Calculated properties

## orthorhombic ScMg₂Zr₄ (space group Cmmm)
r²SCAN results
resistivity–mean free path product along the worst axis: 38.5 ×10⁻¹⁶ Ω m²
spin polarization P of the electric current: -6 %

## hexagonal ScRuGe (space group P-62m)
r²SCAN results
electron–phonon coupling constant λ: 0.36
percentage of the electron-phonon coupling constant λ from the three lowest branches: 39 %
superconducting transition temperature: 0.13 K
superconducting Tc from anisotropic theory: 0.54 K
critical temperature T_c estimated with McMillan's equation: 0.15 K
critical temperature T_c estimated with the Allen–Dynes equation: 0.15 K

## rhombohedral Mg₂Pt₃O₈ (space group R-3m)
r²SCAN results
effective mass of electrons in the (001) plane: 0.88 m_0
electron effective mass along c: 1.1 m_0

## Heusler TiMnCo₂ (space group Fm-3m)
r²SCAN results
NN Mn–Co separation: 2.53 Å
NN Ti–Co separation: 2.53 Å

## beta-barium metaphosphate
r²SCAN results
⟨q_Bader⟩(Ba): 1.73 e
⟨q_Bader⟩(P): 3.85 e
⟨q_Bader⟩(O): -1.57 e

## tetragonal Ca₂Ni₄InSi₃ (space group P-4m2)
r²SCAN results
ΔE_f: -0.5 eV per atom

## monoclinic RbCrH₂F₆ (space group C2/c)
r2SCAN+U+rVV10 results
c-axis hole effective mass: 6.2 m_0

## rhombohedral indium gallium zinc oxide (ZnInGaO₄) (space group R3m), gold substituting for zinc, at the chemical potential limit most favorable to the defect
r2SCAN with HSE06 band edges results
ΔE_f(q = +3) with the Fermi energy at the VBM: 1.13 eV
ΔE_f(q = +2) with the Fermi energy at the VBM: 0.16 eV
ΔE_f(q = +1) with the Fermi energy at the VBM: 0.85 eV
ΔE_f(q = 0) with the Fermi energy at the VBM: 2.89 eV
ΔE_f(q = -1) with the Fermi energy at the VBM: 5.32 eV

## monoclinic BaSrO₄ (space group C2/m), at 4 GPa
sX-LDA results
computed band gap: 4.1 eV

## CsAgS (space group P4/nmm)
revTPSS results
electron effective mass: 0.24 m_0

## triclinic LiScHf₄Zr₁₅O₃₉ (space group P1)
HSE06 results
computed smallest direct gap: 2.15 eV

## CsCuO (space group I4/mmm), temperature: 300
Boltzmann equation in PET-MAD, on a structure that the potential relaxed and DFT didn't results
isotropic average of the lattice thermal conductivity κ_l at 300 K from MLP-based BTE calculations: 1.17 W m-1 K-1
κ_L along the highest-κ_L direction (BTE, MLIP, 300 K): 1.36 W m-1 K-1
min. principal κ_L (300 K, BTE, MLIP): 1.07 W m-1 K-1
max/min LTC anisotropy at 300 K (MLIP-BTE): 1.27
orientation-averaged phonon thermal conductivity at 300 K excluding phonon-isotope scattering (BTE with MLIP force constants): 1.17 W m-1 K-1
mean relative phonon linewidth at 300 K (BTE, machine-learning potential): 4.39 %

## monoclinic PbCd₂SeTe₂ (space group Cm)
HISS results
computed minimum direct band gap: 2.386 eV

## tetragonal PtCrSbO₆ (space group P4₂nm), 300 K
r2SCAN+U results
phonon frequency below which 50% of the heat is carried: 92 cm-1
phonon frequency below which 90% of the heat is carried: 166 cm-1

## tetragonal Ni₂CuSn (space group I4/mmm)
PBEsol+DMFT results
largest screened d-shell local moment in the paramagnetic phase: 0.068 μB
highest instantaneous on-site magnetic moment of the d electrons: 0.949 μB
quasiparticle mass enhancement factor m*/m_b: 1.338

## Mg2Cu4Au3 (space group C2/m)
r²SCAN results
reflectivity at 450 nm: 49 %
reflectivity at 550 nm: 68 %
reflectivity at 633 nm: 82 %
reflectivity at 650 nm: 84 %

## trigonal Sc₂Ge₂O₅ (space group P-3m1)
GW (G0W0@r2SCAN) results
computed minimum direct band gap: 1.591 eV
median of the optical transition energies: 5.849 eV

## SrCaLa2Ag2S6 (space group Pm)
GGA-PBEsol results
electron effective mass: 0.48 m_0

## cubic MgRhBi (space group F-43m)
r²SCAN results
ε_2 at 3 eV excluding the intraband (Drude) term: 5.6
ε_2 at 5 eV excluding the intraband (Drude) term: 5.1

## rhombohedral HfZr₄C₅ (space group R-3m)
r²SCAN results
electrical resistivity of a square nanowire 8 nm wide at 300 K (r2SCAN): 58.3 μΩ·cm

## Sr2Ag2AsPO8 (space group Amm2)
GGA-PBEsol results
bulk modulus B_0: 89 GPa

## orthorhombic V₂RhIr (space group Cmmm)
r²SCAN results
electric field gradient V_zz at V: 1.85 ×10²¹ V/m²
η of the EFG at V: 0.65
V NQCC (absolute value): 2.32 MHz
highest ν_NQR(V): 0.476 MHz
electric field gradient V_zz at Rh: 4.30 ×10²¹ V/m²
η of the EFG at Rh: 0.76

## tetragonal La₂Ni₄InP₃ (space group P-4m2)
HSE06 results
computed band gap: 0.0 eV

## Ba3CaSb2O9 (space group P-3m1)
r²SCAN results
elastic constant C11: 235 GPa
elastic constant C12: 72.2 GPa
elastic constant C13: 74.7 GPa
elastic constant C33: 233 GPa
elastic constant C44: 83.9 GPa
elastic constant C14: -4.8 GPa